Simulation summary

With r²SCAN+rVV10, we obtain for a film of cubic MgAu(111) on hexagonal MnTe(10-10) a shortest film–substrate distance of 2.76 Å and a dipole-induced potential shift at the interface of -0.47 eV.
Calculations on Fm-3m Ir(111) on Fm-3m SrTe(100) with r²SCAN+rVV10 yield a shortest film–substrate distance of 2.74 Å and a dipole-induced potential shift at the interface of 2.55 eV.
Calculations on a film of t-ZrO2(001) on cubic InP(100), fit 2 with r²SCAN+rVV10 yield a shortest film–substrate distance of 1.65 Å.
With r²SCAN+rVV10, we obtain for a film of tetragonal TiSb2(110) on tetragonal BaTiO3(100) a shortest film–substrate distance of 1.93 Å and a dipole-induced potential shift at the interface of 0.35 eV.
With r²SCAN+rVV10, we obtain for a film of cubic LaPb3(111) on cubic Ge(111) a shortest film–substrate distance of 2.85 Å and a dipole-induced potential shift at the interface of -1.29 eV.
Calculations on a film of orthorhombic NiGe(101) on orthorhombic BaCl2(001) with r²SCAN+rVV10 yield a shortest film–substrate distance of 2.30 Å and a dipole-induced potential shift at the interface of 1.46 eV.
Calculations on a film of tetragonal TaO2(110) on rhombohedral KSmS2(0001) with r²SCAN+rVV10 yield a shortest film–substrate distance of 2.61 Å and a dipole-induced potential shift at the interface of 2.22 eV.
Calculations on I4/mcm CoSn2(110) on P-4m2 HgCdTe2(001) [zincblende (100)] with r²SCAN+rVV10 yield a shortest film–substrate distance of 2.62 Å and a dipole-induced potential shift at the interface of 0.07 eV.
Calculations on Fm-3m Co(111) on P-3m1 CaI2(0001) with r²SCAN+rVV10 yield a shortest film–substrate distance of 2.99 Å and a dipole-induced potential shift at the interface of 1.57 eV.
Calculations on a film of hexagonal FeSn(0001) on trigonal MgBr2(0001) with r²SCAN+rVV10 yield a shortest film–substrate distance of 3.49 Å and a dipole-induced potential shift at the interface of 0.317 eV.
With r²SCAN+rVV10, we obtain for a film of cubic LuRh2(111) on grossite CaAl4O7(100) a shortest film–substrate distance of 2.04 Å and a dipole-induced potential shift at the interface of 0.0884 eV.
With r²SCAN+rVV10, we obtain for a film of cubic ScAs(100) on orthorhombic ZrGeTe4(010) a shortest film–substrate distance of 2.95 Å and a dipole-induced potential shift at the interface of 0.04 eV.
Calculations on a film of cubic CoGa(110) on cubic GaP(110) with r²SCAN+rVV10 yield a shortest film–substrate distance of 2.17 Å and a dipole-induced potential shift at the interface of 0.38 eV.
With r²SCAN+rVV10, we obtain for Im-3m Ta(100) on C2/c BiVO4(010) a shortest film–substrate distance of 1.99 Å and a dipole-induced potential shift at the interface of -1.34 eV.
With r²SCAN+rVV10, we obtain for F-43m CuCl(100) on R-3c LaAlO3(01-12), fit 3 a shortest film–substrate distance of 1.85 Å.
Calculations on a film of orthorhombic Pt2Ge3(100) on orthorhombic ScAlN2(100) [wurtzite (11-20)] with r²SCAN+rVV10 yield a shortest film–substrate distance of 2.06 Å and a dipole-induced potential shift at the interface of 2.10 eV.